First-principles data

DyPt4In4 (P63/mmc); DFT (r2SCAN); resistivity ρ at 300 K 15.0 μΩ-cm
Ga1 Pa1 Zn1 (P6<sub>3</sub>/mmc, No. 194); DFT (r2SCAN); cell volume per atom 19.6 Å3/atom
NaBrO3 (P213), electron carriers; HSE06+SOC; thermopower at 900 K for a doping level of 1e+18 cm⁻³ -842 μV K⁻¹; thermopower at 900 K for a doping level of 1e+19 cm⁻³ -644 μV K⁻¹; thermopower at 900 K for a doping level of 1e+20 cm⁻³ -445 μV K⁻¹; thermopower at 900 K for a doping level of 1e+21 cm⁻³ -247 μV K⁻¹
Mg1 S2 Zn1 (P-4m2, No. 115), Mn<sub>Mg</sub> center, growth conditions giving the lowest defect formation energy; r²SCAN with HSE06 band edges; formation energy E<sub>f</sub> of the defect with charge -1 for a Fermi level at the top of the valence band 4.35 eV
Na5 Np1 O6 (C2/m, No. 12); hybrid DFT (HSE06); calculated E<sub>g</sub>^dir 3.289 eV
HgAu2GeSeS3 (Cm), (11-2) surface; DFT (r2SCAN); surface energy γ 0.21 J/m^2
Ga1 Ni4 Y1 (Cmmm, No. 65); DFT (r2SCAN) (remark: without LO-TO splitting); maximum zone-center phonon frequency (no LO-TO splitting) 312 cm-1
Ni1 Sr1 (R-3m, No. 166); r²SCAN+rVV10; plasma energy ħω_p 2.76 eV; RMS Fermi velocity 4.46 ×10⁵ m/s; product of electrical resistivity ρ and carrier mean free path λ 31.3 ×10⁻¹⁶ Ω m²; ħω_p,min 2.47 eV; plasma frequency along the direction where it is highest 2.90 eV; ρλ along the most favorable axis 26.7 ×10⁻¹⁶ Ω m²
Eu1 F7 Rb1 Zr1 (Cmcm, No. 63); DFT (r2SCAN); rubidium electric field gradient (V<sub>zz</sub>) -4.82 ×10²¹ V/m²; η<sub>Q</sub>(Rb) 0.44; modulus of the rubidium nuclear quadrupole coupling e²Qq/h 15.6 MHz; highest-frequency Rb NQR line 8.02 MHz; europium electric field gradient (V<sub>zz</sub>) 10.8 ×10²¹ V/m²; η<sub>Q</sub>(Eu) 0.77
YbPdSb (Pnma); DFT (r2SCAN); shear elastic modulus 36.4 GPa; Young's modulus 95.7 GPa; Poisson's ratio ν 0.32; ρ 10.1 g/cm3; bulk modulus B 84.7 GPa; universal elastic anisotropy (A<sub>U</sub>) 0.24
Ag2 Cu1 Pd1 (F-43m, No. 216); DFT (r2SCAN); optical dielectric constant (real part, 633 nm) -6.6; ε<sub>2</sub> at 633 nm 11
Cr1 H18 I7 N6 (C2/m, No. 12); r²SCAN+U+rVV10; hole effective mass along a 1.1 m₀; effective hole mass parallel to b 1.9 m₀; hole effective mass perpendicular to the ab plane 23 m₀
CsCdNpS3 (Cmcm); r²SCAN+rVV10; magnitude of the Np spin magnetic moment with spin-orbit coupling 3.54 μB
Na2 Nb1 Ta1 Te4 (P-6m2, No. 187); the study of doping limits (r²SCAN+rVV10, against HSE06's band edges); p-type dopability limit above the valence band edge -1.26 eV; n-type doping limit below the conduction band minimum 1.01 eV
Ce1 O12 Ta4 (I4/mmm, No. 139); DFT (r2SCAN); mean Bader charge on cerium atoms 2.38 e; mean Bader charge on tantalum atoms 3.08 e; mean Bader charge on oxygen atoms -1.22 e
Cu5 Ga2 Mn1 (P4/mmm, No. 123); DFT (r2SCAN); resistivity–mean free path product along the worst axis 27.5 ×10⁻¹⁶ Ω m²
O6 Ti1 Y2 Zn1 (P2<sub>1</sub>/c, No. 14); r²SCAN shifted to the HSE06 gap; RI at 589 nm (15° from the c axis) 2.11; real part of the refractive index at 589 nm with the electric field 19° off the a axis 2.15; index of refraction for b-polarized light (589 nm) 2.17
Ba4 O8 Pd1 Ta1 (Cmmm, No. 65); r²SCAN shifted to the HSE06 gap; calculated energy difference ΔE (absorption onset minus band gap) 0.20 eV; direct absorption edge (α = 10 μm⁻¹) 2.56 eV; absorption coefficient at 589 nm from direct transitions 0.00 per μm; photovoltaic efficiency limit of a 0.5 μm film from direct optical transitions 10.3 %
Ag2 Cu3, (101)-oriented film, about 8 Å thick, with titanium in place of the outermost silver; DFT-PBEsol; calculated band gap 0.00 eV
Chevrel-phase YMo6S8 (R-3); DFT (r2SCAN); plasma energy ħω_p 1.48 eV; RMS Fermi velocity 2.06 ×10⁵ m/s; product of electrical resistivity ρ and carrier mean free path λ 47.1 ×10⁻¹⁶ Ω m²; ħω_p,min 1.04 eV; plasma frequency along the direction where it is highest 2.11 eV; ρλ along the most favorable axis 23.2 ×10⁻¹⁶ Ω m²
Lu5In3 (P63/mcm); DFT (r2SCAN); Lu-5d N(E<sub>F</sub>) per eV per Lu atom 1.14; Lu-4f N(E<sub>F</sub>) per eV per Lu atom 0.003; In-5s N(E<sub>F</sub>) per eV per In atom 0.019; In-5p N(E<sub>F</sub>) per eV per In atom 0.69
Ba1 La3 O12 Ti4 (P1, No. 1); r²SCAN+U (remark: without LO-TO splitting); maximum zone-center phonon frequency (no LO-TO splitting) 679 cm-1
Cl6 Fr2 K1 Yb1 (Fm-3m, No. 225); hybrid DFT (HSE06); calculated min. direct gap 3.90 eV
Au1 Ca1 Sc1 Te3 (P2<sub>1</sub>/m, No. 11); r²SCAN+rVV10; electron band mass 0.40 m₀